| Formula | Space group | System | Functional | Average transverse strain [%] |
|---|---|---|---|---|
| Y3ScO6 | R3, #146 | -0.8% uniaxial strain along [0001] | HSE | 0.181 |
| SnPt2S2Se4 | P3m1 | +0.75% uniaxial strain along [0001] | r²SCAN+D3(BJ) | -0.082 |